Calculated properties

r2SCAN predicts that the (10-12) surface of TiSi3C4 (P3m1) (remark: may be polar) has a surface energy of 2.70 J/m2. r2SCAN+rVV10 predicts that the (111) surface of Zr5S2 (C2/c) has a surface energy of 1.77 J/m2.